DFT results

With r2SCAN, we obtain for SrCa<sub>2</sub>Au (Pnma, no. 62) a formation energy per atom of -0.47 eV per atom.
With r2SCAN, we obtain for Co4PtAl5 (P4/mmm) a closest Co–Al contact distance of 2.44 Å and a closest Pt–Al contact distance of 2.64 Å.
Calculations on ReBr<sub>5</sub> (P-1, no. 2) with r2SCAN+rVV10 yield a closest Re–Br contact distance of 2.40 Å.
Calculations on CsTlSb (P-1, no. 2) with r2SCAN+rVV10 yield a principal EFG component V<sub>zz</sub> at the Cs site of -3.96 ×10²¹ V/m², an EFG asymmetry parameter η at the Cs site of 0.87, a Cs NQCC (absolute value) of 0.328 MHz, a frequency of the uppermost Cs NQR line of 0.065 MHz, a principal EFG component V<sub>zz</sub> at the Tl site of 16.8 ×10²¹ V/m² and an EFG asymmetry parameter η at the Tl site of 0.81.
With HSE06, we obtain for CrSiO3 (C2/c) a calculated band gap of 2.49 eV.
With r2SCAN+rVV10, we obtain for KPrS<sub>2</sub> (R-3m, no. 166) a ratio of bulk modulus to shear modulus of 1.57, a longitudinal elastic wave velocity (v<sub>l</sub>) of 4.75 km/s, a shear wave velocity of 2.79 km/s, an average sound velocity of 3.09 km/s, a θ<sub>Debye</sub> of 303 K and a minimum lattice thermal conductivity κ<sub>min</sub> of 0.62 W/(m·K).
Calculations on Mn<sub>3</sub>Cr<sub>3</sub>Te<sub>2</sub>O<sub>16</sub> (P1, no. 1) with r2SCAN+U yield a mean Bader effective charge Q<sub>B</sub> of Mn of 1.95 e, a mean Bader effective charge Q<sub>B</sub> of Cr of 1.89 e, a mean Bader effective charge Q<sub>B</sub> of Te of 3.39 e and a mean Bader effective charge Q<sub>B</sub> of O of -1.14 e.
Calculations on NbRh<sub>6</sub>In<sub>5</sub> (Cmmm, no. 65) with r2SCAN yield a Re(ε) at 633 nm of 7.6 and an Im(ε) at 633 nm of 27.
With r2SCAN, we obtain for La<sub>3</sub>Co<sub>4</sub>Al<sub>4</sub> (I-43m, no. 217) a formation energy per atom of -0.29 eV per atom.
With r2SCAN, we obtain for BaRh<sub>2</sub>P<sub>2</sub> (I4/mmm, no. 139) a mean linear CTE at room temperature of 13.3 ×10⁻⁶ K⁻¹, a mean linear CTE at room temperature (full QHA) of 14.9 ×10⁻⁶ K⁻¹, a Grüneisen parameter γ at room temperature of 1.78, a thermal pressure coefficient γ<sub>V</sub> at room temperature of 3.5 MPa/K and a ZPE-induced relative change in equilibrium volume of 0.47 % of volume.
With DD-r2SCANH, we obtain for Ca<sub>3</sub>Al<sub>2</sub>O<sub>6</sub> (I4/mmm, no. 139) a calculated direct gap E<sub>g</sub>,dir of 5.909 eV.
Calculations on thallium substituting for indium in glassy InGaZnO4 with HSE06 (remark: this method failed its lab check; a learned potential made the glass; the carrier often lies away from the defect) yield a site-to-site spread (1σ) of the (+1/0) transition level above the valence band maximum of 0.19 eV.